Simulation summary

Q: What does PBEsol+DMFT give for AgTiHf in No. 129?
A: The Sommerfeld coefficient is 5.280 mJ/(mol K²).

Q: What does r²SCAN give for Rh2YB2C in No. 139?
A: The energy above hull (E_hull) is 0.0 meV atom⁻¹, the crystal binding energy relative to isolated atoms is 6.51 eV/atom, the electronic DOS g(EF) is 0.34 per eV per atom, the bare Sommerfeld coefficient is 4.74 mJ/(mol K²) and the ρ is 7.42 g/cm³.

Task: estimate the PET-OMat, harmonic, at constant volume, on a structure that the potential relaxed and DFT didn't result for IrIn2O5 in No. 12.
Answer: harmonic heat capacity at 298 K by a learned potential 155.2 J/(mol K)

Q: What does r²SCAN give for IrTa3Zr2 in No. 194?
A: The energy above hull (E_hull) is 0.0 meV atom⁻¹, the crystal binding energy relative to isolated atoms is 7.48 eV/atom, the electronic DOS g(EF) is 0.58 per eV per atom, the bare Sommerfeld coefficient is 8.16 mJ/(mol K²), the ρ is 13.14 g/cm³ and the DFT+SOC formation energy is -0.426 eV/atom.

Q: What does r²SCAN give for GaFe6 in No. 166?
A: The energy above hull (E_hull) is 5 meV atom⁻¹, the crystal binding energy relative to isolated atoms is 4.48 eV/atom, the electronic DOS g(EF) is 0.44 per eV per atom, the bare Sommerfeld coefficient is 7.28 mJ/(mol K²) and the ρ is 8.06 g/cm³.

Q: What does PBEsol+DMFT give for In2Rh in No. 225?
A: The Sommerfeld coefficient is 3.750 mJ/(mol K²).

Q: What does r²SCAN give for Ir6CaGe3Si in No. 187?
A: The energy above hull (E_hull) is 0.0 meV atom⁻¹, the crystal binding energy relative to isolated atoms is 6.14 eV/atom, the electronic DOS g(EF) is 0.31 per eV per atom, the bare Sommerfeld coefficient is 8.0 mJ/(mol K²), the ρ is 14.13 g/cm³ and the DFT+SOC formation energy is -0.556 eV/atom.

In experiments on AlP (F-43m), the standard entropy is 47.3 J/(mol K) (zincblende, 298.15 K).
Task: estimate the r2SCAN, harmonic result for cubic AlP.
Answer: upper-to-lower edge frequency ratio of the lowest phonon band gap (r2SCAN, 1 if no gap) 1, zero-point energy (r2SCAN) 57.4 meV atom⁻¹ and entropy of lattice vibrations at 298 K at the r2SCAN level 40.6 J/(mol K)